Calculations on In2CS (I-42d) (+4.5% uniaxial strain along [110]) with DFT (LDA) yield a volume per atom of 20.4 Å³/atom.
Calculations on Y$_{5}$ScRu$_{6}$ (Immm) with DFT (r2SCAN) yield a wavelength of the reflectance dip of 420 nm and a reflectance R(λ$_{dip}$) of 34 %.
Calculations on 1T-molybdenum disulfide with r2SCAN+rVV10 yield an imaginary dielectric function ε$_{2}$ (interband only) at 0.5 eV of 28, an imaginary dielectric function ε$_{2}$ (interband only) at 0.75 eV of 39, an imaginary dielectric function ε$_{2}$ (interband only) at 1 eV of 36, an imaginary dielectric function ε$_{2}$ (interband only) at 1.25 eV of 19, an imaginary dielectric function ε$_{2}$ (interband only) at 1.5 eV of 12 and an imaginary dielectric function ε$_{2}$ (interband only) at 2 eV of 6.8.
Calculations on Sr$_{4}$AuO$_{6}$ (R$\bar{3}$c) with DFT (r2SCAN) yield a saturation magnetization of 0.069 T.
Calculations on SrAlOsO$_{6}$ (P312) with DFT (r2SCAN) yield a distance to the convex hull of 20 meV/atom, a cohesive energy (E$_{coh}$) of 5.60 eV atom⁻¹, a mass density of 5.65 g/cm^3 and a SOC-corrected formation energy of -2.205 eV atom⁻¹.
Calculations on AgMnP2S6 (C2) with hybrid DFT (HSE06) yield a calculated band gap E$_{g}$ of 0.45 eV.
Calculations on MnCu$_{4}$Au (Pmmm) with DFT (r2SCAN) yield a Mn-site V$_{zz}$ of -1.30 ×10²¹ V/m², a Mn quadrupolar coupling magnitude of 10.4 MHz and a frequency of the uppermost Mn NQR line of 3.10 MHz.
Calculations on SrMgCo(PO$_{4}$)$_{2}$ (P$\bar{1}$) with r2SCAN+U yield a Sr rms displacement from equilibrium along a, ⟨u_a²⟩^(1/2), at 298 K of 0.105 Å, a Sr rms displacement from equilibrium along b, ⟨u_b²⟩^(1/2), at 298 K of 0.092 Å, a square root of the c-axis mean-square displacement (MSD) of Sr at 298 K of 0.087 Å, a Mg rms displacement from equilibrium along a, ⟨u_a²⟩^(1/2), at 298 K of 0.078 Å, a Mg rms displacement from equilibrium along b, ⟨u_b²⟩^(1/2), at 298 K of 0.146 Å and a square root of the c-axis mean-square displacement (MSD) of Mg at 298 K of 0.117 Å.